First-principles data

Ag2Nb7O19 [C2, monoclinic] by DFT-r2SCAN -> cell volume V 1365 Å³, number of formula units Z 4
Rb2MgNiH6 [P-3m1, trigonal] by DFT-r2SCAN -> volume of the conventional unit cell (10 atoms) 151.5 Å³
ZnIn3P4 [P-43m, cubic] by r2SCAN+rVV10 -> volume of the unit cell (8 atoms) 191.0 Å³
Sr2AuCu [R3m, rhombohedral] by DFT-r2SCAN -> unit cell volume (hexagonal axes, Z = 3) 402.0 Å³